chlorargyrite (silver monochloride)
functional: r2SCAN
rms displacement along one axis at 298 K (Ag): 0.180 Å
rms displacement along one axis at 298 K (Cl): 0.174 Å